formula, space group, functional, result
Cd₅S₄Se₂Sn, #164, HISS, volume of the unit cell (Z = 1) 259.8 Å³
CoMoNi, #156, PBEsol, volume of the unit cell 36.42 Å³; number of formula units Z 1